Simulation summary

hexagonal AmPt6B2 (P6/mmm) / DFT (r2SCAN) / mean Bader charge (Am): 1.56 e / mean Bader charge (Pt): -0.43 e / mean Bader charge (B): 0.50 e